Simulation summary

With r²SCAN+rVV10, we obtain for La6Ge2PSe3 (space group C2/m) an E_f of -1.8 eV atom⁻¹.
With r2SCAN meta-GGA, we obtain for Bi-site Sn in BiAuKRb (space group Ama2) (1 of 8 replaced) a lattice parameter a of 6.974 Å, a b-axis lattice constant of 7.935 Å, a c lattice constant of 10.96 Å, an average distance from the dopant site to its 2 nearest neighbors of 2.657 Å and a ΔV/V (per-atom volumes) of 0.018 %.